Simulation summary

## Ca₃PbSe₄ (No. 139), neutral Se-site vacancy
r2SCAN+rVV10 results
vacancy-induced Δμ_tot: 0.00 Bohr magnetons

## ordered ZnSn₀.₅Si₀.₅As₂ (No. 121), holes
r2SCAN with spin–orbit coupling results
remark: The undoped crystal's own electrons and holes change the coefficient by 10 μV/K or more up to 10¹⁹ per cm³ at 600 K and up to 10¹⁹ at 900 K, and the second set's often at heavier doping and lower temperature too. Those values, of which some even have their sign reversed, hang on the gap, and on giving electrons and holes the same relaxation time. r2SCAN usually makes a gap too narrow. HSE06 gives these bands a gap of 0.69 eV
Seebeck coefficient at 900 K and a carrier concentration of 1e+18 cm⁻³: -85 μV K⁻¹
Seebeck coefficient at 900 K and a carrier concentration of 1e+19 cm⁻³: 138 μV K⁻¹
Seebeck coefficient at 900 K and a carrier concentration of 1e+20 cm⁻³: 248 μV K⁻¹
Seebeck coefficient at 900 K and a carrier concentration of 1e+21 cm⁻³: 118 μV K⁻¹

## Sm2ZrS5 (Pnma)
r²SCAN results
remark: 4f levels left out
slope of Eg versus pressure: -15.0 meV/GPa
calculated hydrostatic deformation potential of the gap (dE_g/dlnV): 1.29 eV
calculated dE_g^dir/d ln V: 1.29 eV
bulk modulus: 86.4 GPa

## AgCoS2 (R3m)
r2SCAN with spin–orbit coupling results
spin-splitting energy ΔE (VB): 0.00 meV
spin-splitting coefficient αVB: 0.06 eV Å
conduction-band spin splitting Δc: 4 meV